DFT results

CoScSb (Pnma, #62); DFT (r2SCAN); heat of formation -0.65 eV/atom
rhombohedral CrCl3 (R-3); r2SCAN+U; heat of formation -1.42 eV/atom [experiment: CrCl3 (phase not stated): formation enthalpy = -556.5 kJ/mol (298 K)]